Computed values

With r²SCANh, we obtain for monoclinic Al9Mg5YC10 [Cm] a net moment per formula unit of 0.00 μB. Calculations on rhombohedral CaC3 [R-3m] with r²SCAN+rVV10 yield a net moment per formula unit of 0.00 μB. Calculations on orthorhombic PdCa2As [Cmcm] with r2SCAN yield a net moment per formula unit of 0.00 μB. With LDA, we obtain for Os4Be2Si3 [Cmmm] a net moment per formula unit of 0.00 μB. With r2SCAN, we obtain for beta-YAl3 [R-3m] a net moment per formula unit of 0.00 μB. Calculations on ZnSi3P2 [Cmc21] with HSEsol yield a net moment per formula unit of 0.00 μB. With PBEsol, we obtain for Hf3ZrN2 [C2/m] a net moment per formula unit of 0.00 μB. With PBEsol, we obtain for rhombohedral MgSi10C10 [R3m] a net moment per formula unit of 0.00 μB. Calculations on orthorhombic La2Ba2O5 [Pnma] with r²SCAN+rVV10 yield a net moment per formula unit of 0.00 μB. Calculations on triclinic CdK3F6 [P-1] with r2SCAN yield a net moment per formula unit of 1.0 μB. With r²SCAN+rVV10, we obtain for tetragonal Ni2N [P4/mmm] a net moment per formula unit of 0.00 μB. Calculations on Fe2Pd5 [C2/c] with HISS yield a net moment per formula unit of 7.95 μB. With PW91, we obtain for cubic PtFe [Pm-3m] (remark: not the ground state) a net moment per formula unit of 3.39 μB. Calculations on monoclinic V4Cu2O11 [C2/m] with r2SCAN yield a net moment per formula unit of 0.02 μB. Calculations on orthorhombic Al3In2Sb5 [C222_1] with r²SCAN+rVV10 yield a net moment per formula unit of 0.00 μB. With MS1, we obtain for L10 FeNi a net moment per formula unit of 3.42 μB. Calculations on EuHF3 [P21/m] with r2SCAN (remark: the magnetic order is undecided) yield a net moment per formula unit of 7.0 μB. Calculations on monoclinic Ti2TlRbO5 [P2_1/c] with HSE06 yield a net moment per formula unit of 0.00 μB. With r²SCAN+rVV10, we obtain for orthorhombic LiNH7B [P2_12_12_1] a net moment per formula unit of 0.00 μB. Calculations on orthorhombic Sb2O3 [Iba2] with LDA yield a net moment per formula unit of 0.00 μB. With r2SCAN, we obtain for orthorhombic Zn4Y3Si4 [Immm] a net moment per formula unit of 0.00 μB. Calculations on orthorhombic CuY2LuO6 [Cmme] with r2SCAN yield a net moment per formula unit of 0.00 μB. With r2SCAN, we obtain for pyrochlore V2Lu2O7 a net moment per formula unit of 2.00 μB. With r2SCAN, we obtain for Lu2MgO4 [Fd-3m] a net moment per formula unit of 0.00 μB. Calculations on orthorhombic Mn8LaP5 [Pmmn] with r2SCAN yield a net moment per formula unit of 2.12 μB. With r2SCAN, we obtain for orthorhombic Sn2Ag3Co3 [Pmm2] (remark: another spin order may be lower) a net moment per formula unit of 5.15 μB. Calculations on cubic Na3P [P2_13] with r2SCAN yield a net moment per formula unit of 0.00 μB. Calculations on triclinic NbY2O5 [P-1] with r2SCAN yield a net moment per formula unit of 0.00 μB. With r2SCAN, we obtain for Cs3Mn4Fe2Sb6 [C2/m] a net moment per formula unit of 0.00 μB. With revPBE, we obtain for orthorhombic MnS [Cmc2_1] a net moment per formula unit of 0.00 μB. Calculations on tetragonal NiMnP [P4/nmm] with BEEF-vdW (remark: other calculations of this phase find no net moment) yield a net moment per formula unit of 2.04 μB. With r2SCAN, we obtain for Fe2PtNi [Cmmm] (remark: another spin order may be lower) a net moment per formula unit of 6.90 μB.